DFT results

Formula & Symmetry & Method & Remark & Magnetic moment [μB per formula unit] \\
\hline
L21 GaNi$_2$Ti & - & optB88-vdW & - & 0.00 \\
Br$_5$ClFeNi$_2$ & P3m1, #156 & DFT-LDA & another spin order may be lower & 8.00 \\
InNi$_6$Si & P4/mmm, #123 & r2SCAN meta-GGA & - & 0.00 \\
Ba$_2$IrO$_6$Sr & C2/m, #12 & r2SCAN meta-GGA & - & 0.00 \\